wurtzite MgSe, C atom occupying a Se lattice site, 1 out of 24 / DFT-PBEsol (remark: doubtful: the run may have ended in a false, metastable or unconverged electronic or spin state) / calculated E<sub>LUMO</sub> − E<sub>HOMO</sub> 0.000 eV
MgZnIn<sub>4</sub>O<sub>8</sub> (R3m, #160), neutral O monovacancy (next to 2 In, 1 Mg and 1 Zn), 28-atom simulation cell / r2SCAN+D3(BJ)-ATM / calculated E<sub>LUMO</sub> − E<sub>HOMO</sub> 0.578 eV
KNaAl<sub>2</sub>Ge<sub>2</sub> (P4mm, #99) / hybrid DFT (HSE06) / calculated E<sub>LUMO</sub> − E<sub>HOMO</sub> 0.000 eV
W2S2SeTe (P3m1) / DFT (r2SCAN) / calculated E<sub>LUMO</sub> − E<sub>HOMO</sub> 0.027 eV
BaOsTeO<sub>6</sub> (P312, #149), neutral Li in an interstitial position, 27-atom simulation cell / AM05 / calculated E<sub>LUMO</sub> − E<sub>HOMO</sub> 0.000 eV
beta-LiFePO<sub>4</sub>, neutral O monovacancy (3-fold site), 28-atom simulation cell / vdW-DF-C09 / calculated E<sub>LUMO</sub> − E<sub>HOMO</sub> 0.000 eV
LiFeSiO<sub>4</sub> (Pc, #7), neutral O monovacancy (site 3 of 4), 28-atom simulation cell / HISS / calculated E<sub>LUMO</sub> − E<sub>HOMO</sub> 2.347 eV / total magnetization of the cell 18 μB / largest local spin magnetic moment μ<sub>spin</sub> 4.091 μB
BaCaS2 (P63/mmc), Na substituting for Ca, 1 in 8 / hybrid DFT (HSE06) / calculated E<sub>LUMO</sub> − E<sub>HOMO</sub> 0.000 eV
CrVO4-type PVO<sub>4</sub> (Cmcm, #63), neutral vanadium monovacancy, 36-atom simulation cell / HSEsol (remark: not the ground state) / calculated E<sub>LUMO</sub> − E<sub>HOMO</sub> 1.972 eV / total magnetization of the cell 7 μB / largest local spin magnetic moment μ<sub>spin</sub> 1.649 μB
CuSiO<sub>3</sub> (P2<sub>1</sub>/m, #11) / B1WC (remark: not the ground state) / calculated E<sub>LUMO</sub> − E<sub>HOMO</sub> 2.934 eV / largest local spin magnetic moment μ<sub>spin</sub> 0.711 μB
Zr<sub>2</sub>TiPd<sub>2</sub>Ni<sub>2</sub>As<sub>4</sub> (P1, #1), neutral native Ni interstitial, 33-atom simulation cell / hybrid DFT (HSE06) / calculated E<sub>LUMO</sub> − E<sub>HOMO</sub> 0.000 eV
Sn<sub>4</sub>GeSSe<sub>9</sub> (P1, #1), neutral native S interstitial, 30-atom simulation cell / r2SCAN+D3(BJ) / calculated E<sub>LUMO</sub> − E<sub>HOMO</sub> 0.000 eV